Compound & Space group & System & Method & Result \\
\hline
tetragonal C2 Nb1 Ti1 & P4/mmm & 1 + 1 superlattice & r²SCAN & density of states within about 0.4 eV of the Fermi energy 0.300 states/eV per atom; directionally averaged bare plasma frequency 6.046 eV; intraband plasma frequency ω$_{p}$ (E ∥ ab) 6.000 eV; c-axis unscreened plasma energy 6.137 eV; product of resistivity and electron mean free path, averaged over directions 9.739 10⁻¹⁶ Ω m²; product of resistivity and electron mean free path in the ab plane 9.798 10⁻¹⁶ Ω m² \\
Li2NbF6 & P-31m & - & GGA-PBE & ρ 3.56 g/cc; signed distance to the hull of all other phases (positive above) 47 meV atom⁻¹; E$_{coh}$ 4.90 eV atom⁻¹ \\